First-principles data

* SiO2(101) (P4_12_12) (distorted by relaxation) on top of Ti(0001) (P6_3/mmc): r2SCAN+rVV10 (remark: an idealized interface; this method failed its lab check) relaxed-ion inverse interface capacitance -3.4 m²/F, extra SiO₂-equivalent thickness with electronic and lattice screening -1.2 Å